{"compound": "Cs₃Sc₂NpSe₆", "space_group": "#12", "system": "recoil-free γ-ray resonance absorption by neptunium-237", "method": "r²SCAN+rVV10", "neptunium isomer shift referenced to NpAl₂ [mm/s]": 22}
{"compound": "LiLaNpO5", "space_group": "C2/c", "system": "237Np Mössbauer spectrum", "method": "DFT (r2SCAN)", "neptunium isomer shift referenced to NpAl₂ [mm/s]": -63}